First-principles data

CsRbLi4Sb2 (Pmm2); r²SCAN+rVV10; hole mass (along a): 0.21 m_e; hole mass (along b): 0.72 m_e; hole mass (along c): 19 m_e
BaAg2MgV2O8 (P-3); r²SCAN; hole mass (in the ab plane): 2.1 m_e